Simulation summary

V$_2$FeCo (Fm-3m, #225) by r2SCAN+rVV10 → unit cell volume 189.9 Å³, number of formula units Z 4
alpha-Sn (Fd-3m) by MS2 → volume of the unit cell (8 atoms) 277.8 Å³, volume per atom 34.72 Å³
cubic perovskite CaSnO$_3$ (Pm-3m, #221) by WC → cell volume 64.78 Å³, number of formula units Z 1, volume per atom 12.96 Å³
Bi3SbO7 (P-1) by SevenNet-0+D3(BJ) (machine-learned potential) → volume of the unit cell 325.0 Å³, number of formula units Z 2
Gd$_2$TeO$_6$ (P2$_1$2$_1$2$_1$, #19) by hybrid DFT (HSE06) → volume of the conventional unit cell (Z = 4) 491.8 Å³
Fe$_2$NiRh (Pm-3m, #221) by DFT (r2SCAN) → unit cell volume (16 atoms) 199.7 Å³
LaHg$_2$ (P6/mmm, #191) by DFT (r2SCAN) → cell volume V (3 atoms) 79.62 Å³
Ba$_2$CaF$_8$ (Cm, #8) by DFT (r2SCAN) → cell volume V (Z = 2) 337.0 Å³